When ZnAlAsS (space group R3m, no. 160) is calculated with r²SCAN+rVV10, the lattice thermal conductivity along a at 300 K by the Boltzmann equation in r2SCAN is 19.95 W/(m K), the lattice thermal conductivity along b at 300 K by the Boltzmann equation in r2SCAN is 19.95 W/(m K), the lattice thermal conductivity along c at 300 K by the Boltzmann equation in r2SCAN is 19.00 W/(m K), the free path beyond which half of the heat is carried at 300 K by the Boltzmann equation in r2SCAN is 200.7 nm, the mean lattice thermal conductivity with one isotope of each element at 300 K by the Boltzmann equation in r2SCAN is 20.27 W/(m K) and the share of the heat-carrying phonons' scattering that is by four-phonon collisions at 300 K by the Boltzmann equation in r2SCAN is 12.1 %. We ran r²SCAN+rVV10 on LiZr2RhIrCuSn2 (space group P-4m2, no. 115) (remark: without scattering by electrons) and found that its lattice thermal conductivity along a at 300 K by the Boltzmann equation in r2SCAN is 1.68 W/(m K), its lattice thermal conductivity along b at 300 K by the Boltzmann equation in r2SCAN is 1.68 W/(m K), its lattice thermal conductivity along c at 300 K by the Boltzmann equation in r2SCAN is 1.47 W/(m K), its mean lattice thermal conductivity with one isotope of each element at 300 K by the Boltzmann equation in r2SCAN is 1.61 W/(m K) and its lattice thermal conductivity in its best direction at 300 K by the Boltzmann equation in r2SCAN is 1.68 W/(m K). When WO3 (tungsten trioxide) (space group Pbcm, no. 57) is calculated with r2SCAN meta-GGA, the lattice thermal conductivity along a at 300 K by the Boltzmann equation in r2SCAN is 9.01 W/(m K), the lattice thermal conductivity along b at 300 K by the Boltzmann equation in r2SCAN is 6.54 W/(m K), the lattice thermal conductivity along c at 300 K by the Boltzmann equation in r2SCAN is 5.42 W/(m K), the free path beyond which half of the heat is carried at 300 K by the Boltzmann equation in r2SCAN is 14.7 nm, the mean lattice thermal conductivity with one isotope of each element at 300 K by the Boltzmann equation in r2SCAN is 7.00 W/(m K) and the share of the heat-carrying phonons' scattering that is by four-phonon collisions at 300 K by the Boltzmann equation in r2SCAN is 7.0 %.